Simulation summary

GeICl (space group Pnma) | r2SCAN+rVV10 | unit-cell volume (Z = 4): 362.5 Å³
WSi12As6 (space group P-1) | r2SCAN meta-GGA | unit-cell volume: 411.5 Å³ | number of atoms in the cell: 19
HfLa2MgO6 (space group R-3) | HSE06 hybrid DFT | unit-cell volume (hexagonal axes, Z = 3): 388.6 Å³
Ni3CrB4 (space group Pmm2) | r2SCAN meta-GGA | unit-cell volume (8 atoms): 63.92 Å³ | volume per atom: 7.990 Å³
Sn4Rh4CaSr (space group Cmmm) | DFT (PBEsol) | unit-cell volume: 433.2 Å³ | number of atoms in the cell: 20
RbBiHgSe3 (space group Cmcm) | r2SCAN+rVV10 | unit-cell volume (Z = 4): 721.2 Å³
InRuO4 (space group P21/c) | r2SCAN meta-GGA | unit-cell volume (Z = 2): 140.6 Å³
Ga5Co2La (space group Immm) | BLYP | unit-cell volume: 296.0 Å³ | number of atoms in the cell: 16
CTe2 (space group Cmce) | rVV10 | unit-cell volume: 397.6 Å³ | number of formula units Z: 4
Zn3Fe3Sc6BC2 (space group C2/m) | DFT (PBEsol) | unit-cell volume: 448.0 Å³ | number of atoms in the cell: 30
Pt5Zn2Al (space group Pbam) | r2SCAN meta-GGA | unit-cell volume (Z = 2): 232.1 Å³
B1 ScN | PW91 | unit-cell volume (Z = 4): 92.04 Å³
SnAcCa2N (space group P4/mmm) | r2SCAN+rVV10 | unit-cell volume: 128.3 Å³ | number of formula units Z: 1
WMo2VSe8 (space group P-6m2) | PBE+D3(BJ) | unit-cell volume (Z = 1): 235.3 Å³
CuBi2TlSe4 (space group R3m) | r2SCAN+rVV10 | unit-cell volume (hexagonal axes): 645.1 Å³ | number of formula units Z: 3
L12 Ni3Fe (space group Pm-3m) | mBEEF | unit-cell volume: 42.94 Å³ | number of formula units Z: 1